First-principles data

| crystal | space group | theory | result |
|---|---|---|---|
| ordered Mg0.5Zn0.5O | #156 | PBEsol | conventional cell volume (12 atoms) 114.5 Å³ |
| MnNiPd2 | #25 | PBEsol | conventional cell volume (Z = 1) 52.97 Å³ |
| MgHf2Pd3 | P4/mmm | PBEsol | conventional cell volume (Z = 1) 103.1 Å³ |
| B9BaLiO15 | #167 | LAK | conventional cell volume (hexagonal axes) 1797 Å³; number of formula units Z 6 |
| Sn2W3 | #164 | r²SCAN | conventional cell volume 1847 Å³; number of formula units Z 16 |
| MgPt4Ge2 | P42/mnm | r²SCAN | conventional cell volume 235.8 Å³; number of formula units Z 2 |
| Ti5Bi | Cmmm | r2SCAN+rVV10 | conventional cell volume (Z = 2) 220.3 Å³ |
| IIn | #225 | PBEsol | conventional cell volume (8 atoms) 314.6 Å³ |